Simulation summary

amorphous Mo–Ni–P alloy (68 at.% Mo, 18 at.% Ni and 14 at.% P) was studied in DFT (r2SCAN) (remark: a learned potential made the glass), where its specific mass equals 9.25 g/cc.

Within hybrid DFT (HSE06), the (001) surface of LiGaSi2O6 in C2/c (5.0 Å film) is found to have a surface electron affinity of 3.74 eV.

Within r2SCAN+rVV10, CsGaPu2Cl8 in P2/m is found to have a hole effective mass along the b axis of 5.0 mₑ and a mh* (6° from c) of 9.1 mₑ.

Within DFT (r2SCAN), InAsO₃ in R3m is found to have a highest longitudinal piezoelectric constant e of 0.91 C m⁻², an effective d33 along the optimum direction of 16.5 pC/N, a max. shear d coefficient of 31.7 pC/N, a magnitude of the hydrostatic piezoelectric coefficient dh of 2.7 pC/N, a largest longitudinal piezoelectric voltage constant of 197 mV m/N and a (k_t²)_max of 8.3 %.

Magnesium at the samarium position in triclinic SmBO3 (site 2i at 0.06 0.35 0.27) was studied in r2SCAN with HSE06 band edges (remark: further charges may be stable), where its unpaired electron count excluding 4f shells at charge 0 equals 1 and its unpaired electron count excluding 4f shells at charge -1 equals 0.00.

ScCu5 in P6/mmm was studied in hybrid DFT (HSE06), where its softest optical mode frequency at q = 0 (negative if unstable) equals 41.08 cm^-1.

YZn10Ga2 in Fmmm was studied in DFT (r2SCAN), where its unscreened intraband plasma energy equals 5.51 eV, its smallest principal Drude plasma energy ħω_p equals 4.92 eV, its lowest-energy plasmon equals 12.87 eV, its localised surface plasmon Q factor (−ε1/ε2) for 633 nm light equals 0.25, its percentage of solar radiation absorbed by an opaque slab equals 28 % and its visible light transmittance of a 10 nm film equals 9 %.

The point defect V_{Te}× in TeOSe in P2₁/m (24-atom cell, μi = μi(pure element)) was studied in HSE06+D3(BJ) (remark: doubtful: it includes the strain energy of another functional's geometry), where its formation enthalpy equals 2.89 eV.

Within SCAN, the Zr-Nb-Al-Ga compound Zr₂Nb₂AlGa in P4mm (1:1 superlattice) is found to have a computed E_gap of 0.00 eV.

Within DFT (r2SCAN), RbMgAlS3 in Cmcm is found to have an energy separation between the two highest valence bands of 0.00 eV.

the platinum scandium selenide PtSc₆Se₅ in C2/m was studied in DFT (r2SCAN), where its average net Bader charge per Pt atom equals -2.58 e, its average net Bader charge per Sc atom equals 1.64 e and its average net Bader charge per Se atom equals -1.45 e.

MnAlO(PO₄) in P2₁/c was studied in r2SCAN+U, where its maximum sphere-projected spin moment equals 4.23 Bohr magnetons, its average spin splitting within 1 eV below the valence band maximum equals 0.002 eV, its average spin splitting within 1 eV above the conduction band minimum equals 0.003 eV and its E(best non-AM order) − E(best AM order) equals 0.0 meV per magnetic atom.

Cd4ZnO5 in R3m (at 2 GPa) was studied in PBEsol+D3, where its mean atomic volume equals 14.7 A^3/atom.

Within r2SCAN shifted to the HSE06 gap, GdTaO4 in Cmc21 is found to have an E_onset (direct absorption, α = 1/μm) of 5.38 eV, a computed E_onset − Eg of 0.28 eV, an E_onset (direct absorption, α = 10/μm) of 5.74 eV, a direct absorption coefficient at 589 nm of 0.00 per μm and an ideal solar cell efficiency η (thickness L = 0.5 μm, direct absorption) of 0.0 %.

Within DFT (r2SCAN), the K-Cu-Bi compound K₅CuBi₂ in R-3m (remark: doubtful) is found to have a directional harmonic mean hole mass ⟨1/mh*⟩⁻¹ of 0.920 mₑ.

the calcium europium zirconium oxide Ca₃EuZr₄O₁₂ in Pm was studied in DFT (r2SCAN), where its O 2p PDOS per atom integrated over occupied states equals 5.0 and its barycentre of the filled part of the O 2p band referenced to the valence band edge Ev equals -5.48 eV.

Ca2OTe in P4/nmm (at 600 K) was studied in DFT (r2SCAN), where its cubic anharmonic force as a percentage of the harmonic force at classical thermal displacements equals 24, its four-phonon scattering as a percentage of all scattering of heat-carrying phonons equals 21 and its tunnelling contribution as a percentage of thermal conductivity equals 11.

Within DFT (r2SCAN), RbNbO(SO₄)₂ in Pnma is found to have an energy above hull (E_hull) of 0.0 meV atom⁻¹, a cohesive energy per atom of 4.94 eV atom⁻¹ and a volumetric mass density of 3.26 g/cc.

the magnesium nickel gallium oxide MgNiGa₄O₈ in R3m was studied in hybrid DFT (HSE06), where its computed smallest direct gap equals 3.28 eV.

The (100) facet of potassium indium sulfide KInS₂ in I4/mcm (against: water) was studied in band alignment (HSE06, as a correction to r2SCAN+rVV10), where its HSE06 driving force for photocatalytic H₂ evolution at pH 7 equals 0.66 eV, its depth of the valence band edge below the water oxidation level at pH 7 with the HSE06 hybrid functional equals 1.49 eV and its lower of the HSE06 driving forces for hydrogen and oxygen evolution at pH 7 equals 0.66 eV.

the V-Cr-Al compound V₆Cr₂Al in C2/m was studied in DFT (r2SCAN), where its maximum sphere-projected spin moment equals 1.66 Bohr magnetons.

Cd on Zn's site in CdZn4Te4S in Imm2 (site 4d at 0 0.2 0.05, in the growth that favours it most) was studied in r2SCAN+rVV10 with HSE06 band edges, where its midgap formation energy equals 0.13 eV.

Within DFT (r2SCAN), the Sc-Rh-Cu-Al compound ScRh₄CuAl₂ in P4/mmm is found to have an average net Bader charge per Sc atom of 1.58 e, an average net Bader charge per Rh atom of -1.36 e, an average net Bader charge per Cu atom of 0.17 e and an average net Bader charge per Al atom of 1.84 e.

RhSbSe₃ in Pnma was studied in DFT (r2SCAN), where its G-modulus equals 26.9 GPa, its Young's modulus (Y) equals 67.3 GPa, its negative ratio of transverse to axial strain equals 0.25, its volumetric mass density equals 6.63 g/cc, its hydrostatic bulk modulus equals 42.6 GPa and its elastic anisotropy index Aᵁ equals 0.88.